With LDA, we obtain for CoFe3Ni8 (Cmmm, #65) (remark: doubtful: it includes the strain energy of another functional's geometry) an energy of formation of -0.05 eV/atom.
Calculations on Pb5Sc6 (Ibam, #72) with r2SCAN yield a mean Bader charge (Sc) of 1.44 e and a mean Bader charge (Pb) of -1.72 e.
With r²SCAN + SOC, we obtain for n-type carriers in Cr2O8Zr (P-3m1, #164) a Seebeck coefficient at 900 K (doping 1e+18 per cm³) of -765 μV/K, a Seebeck coefficient at 900 K (doping 1e+19 per cm³) of -567 μV/K, a Seebeck coefficient at 900 K (doping 1e+20 per cm³) of -370 μV/K and a Seebeck coefficient at 900 K (doping 1e+21 per cm³) of -180 μV/K.
Calculations on BaCuLa2O5 (I4/mcm, #140) with r2SCAN yield an energy of formation of -2.83 eV/atom.